Formula & Theory & Remark & Result \\
\hline
W(110) on NaTaO3(001) (orthorhombic perovskite structure) & r2SCAN+rVV10 & this method failed a lab check: a work of adhesion's change between two substrates & work of separation (WoS) 1.93 J/m2; min(W_sep, 2γ_metal) 1.93 J/m2; Young's contact angle 120 ° \\
Bi(0001) on BeO(11−20) (wurtzite structure) & r2SCAN+rVV10 & this method failed a lab check: a work of adhesion's change between two substrates & work of separation (WoS) 0.26 J/m2; min(W_sep, 2γ_metal) 0.26 J/m2; Young's contact angle 100 ° \\
LaRh(010) (Cmcm) on HoAuSn(110) (F-43m) & r2SCAN+rVV10 & this method failed a lab check: work of separation & work of interfacial separation 1.79 J/m2 \\
W5Si3(100) (I4/mcm) on HfO2(100) (Pca21) & r2SCAN+rVV10 & this method failed a lab check: work of separation & work of interfacial separation 1.63 J/m2 \\